MS2 predicts that tetragonal Sc17Ru9Hg9 [P4mm] has a density of 8.72 g/cm³ and a states at Fermi level of 0.56 per eV per atom.
M06-HF gives CH4N2O [Pnma] a calculated band gap of 12.45 eV.
DFT (r2SCAN) gives NbPt2 [I4/mmm] a shear modulus of 79.2 GPa, a Young's modulus of 215 GPa, a Poisson ratio of 0.36, a density of 16.5 g/cm³, a hydrostatic bulk modulus of 254 GPa and a universal anisotropy index of 3.1.
r²SCAN shifted to the HSE06 gap gives monoclinic Tb5O4(SeO3)2Cl3 [C2/m] a refractive index at long wavelengths of 1.90, an electronic permittivity of 3.59, a refractive index at 589 nm of 1.93, a birefringence at long wavelengths of 0.100, a birefringence at 589 nm of 0.107 and a Abbe number of 43.
hybrid DFT (HSE06) predicts that the Nb(i) defect in monoclinic aluminum niobate has a transition level above valence band (+5/+4) of 1.77 eV, a transition level below conduction band (+5/+4) of 2.90 eV, a transition level above valence band (+4/+3) of 2.06 eV, a transition level below conduction band (+4/+3) of 2.61 eV, a transition level above valence band (+3/+2) of 2.78 eV and a transition level below conduction band (+3/+2) of 1.89 eV.
DFT (r2SCAN) predicts that Ca3Ag2Zn4 [C2/m] has a formation energy of -0.26 eV/atom.
DFT (r2SCAN) predicts that tetragonal SrAg4Al4 [I4/m] has a formation energy of -0.19 eV/atom.
r²SCAN+rVV10 with HSE06 band edges gives the AlInAs2 (112) (P-4m2) [zincblende (110)]/B6As (10-11) (R-3m) interface a valence offset (film less substrate) of 0.878 eV and a conduction offset (film less substrate) of -1.11 eV.
DFT (r2SCAN) gives tetragonal Sc4ZnIn3 [P4/mmm] a states at the Fermi level of 0.45 per eV per atom.
DFT (r2SCAN) predicts that tetragonal MgZr2Rh2 [P4/mbm] has a mean Bader basin volume (Mg) of 8.0 Å³, a mean Bader basin volume (Zr) of 14.8 Å³ and a mean Bader basin volume (Rh) of 27.9 Å³.
DFT (r2SCAN) predicts that orthorhombic Ca2Ni2Rh3B4 [Fmmm] has a width of hyperbolic range of 0.00 eV and a mean interband ε2 from 800 to 2500 nm of 28.
DFT (r2SCAN) predicts that tetragonal Fe2MnAl [P4mm] has a colour CIELAB (L*) of 79, a colour CIELAB (a*) of -1, a colour CIELAB (b*) of 2 and a colour CIELAB (C*) of 2.